## rhombohedral MgHgI₂ in R3̄m
r2SCAN+rVV10 results
⟨V_Bader⟩(Mg): 6.4 Å³
⟨V_Bader⟩(Hg): 50.8 Å³
⟨V_Bader⟩(I): 48.4 Å³

## orthorhombic La₂AuSe in Cmcm
r2SCAN+rVV10 results
⟨V_Bader⟩(La): 23.6 Å³
⟨V_Bader⟩(Au): 32.3 Å³
⟨V_Bader⟩(Se): 32.5 Å³

## monoclinic La₂RuZn in P2₁/m
r²SCAN results
⟨V_Bader⟩(La): 25.2 Å³
⟨V_Bader⟩(Ru): 27.3 Å³
⟨V_Bader⟩(Zn): 23.8 Å³

## Y5GaS4 in I4/m
r²SCAN results
⟨V_Bader⟩(Y): 15.6 Å³
⟨V_Bader⟩(Ga): 32.5 Å³
⟨V_Bader⟩(S): 27.7 Å³

## rhombohedral Sc₂Zr₃ in R3̄m
r²SCAN results
⟨V_Bader⟩(Sc): 16.4 Å³
⟨V_Bader⟩(Zr): 28.7 Å³

## tetragonal Sr₅Au₂In in I4/mcm
r²SCAN results
⟨V_Bader⟩(Sr): 24.9 Å³
⟨V_Bader⟩(Au): 43.0 Å³
⟨V_Bader⟩(In): 71.2 Å³

## W8Cr in I4/mmm
r²SCAN results
⟨V_Bader⟩(W): 16.0 Å³
⟨V_Bader⟩(Cr): 11.2 Å³

## orthorhombic MgHf₆Zr in Amm2
r²SCAN results
⟨V_Bader⟩(Mg): 6.5 Å³
⟨V_Bader⟩(Hf): 25.1 Å³
⟨V_Bader⟩(Zr): 21.6 Å³

## hexagonal CaAg₂Al₃ in P6/mmm
r²SCAN results
⟨V_Bader⟩(Ca): 14.4 Å³
⟨V_Bader⟩(Ag): 24.9 Å³
⟨V_Bader⟩(Al): 16.9 Å³

## Y8NiSn2 in C2/m
r²SCAN results
⟨V_Bader⟩(Y): 23.4 Å³
⟨V_Bader⟩(Ni): 36.1 Å³
⟨V_Bader⟩(Sn): 43.2 Å³

## orthorhombic Ag₂PuO₄ in Cmmm
r2SCAN+U results
⟨V_Bader⟩(Ag): 26.2 Å³
⟨V_Bader⟩(Pu): 14.6 Å³
⟨V_Bader⟩(O): 15.0 Å³

## monoclinic TiP₃O₉ in Cc
r2SCAN+U results
⟨V_Bader⟩(Ti): 8.2 Å³
⟨V_Bader⟩(P): 2.8 Å³
⟨V_Bader⟩(O): 16.3 Å³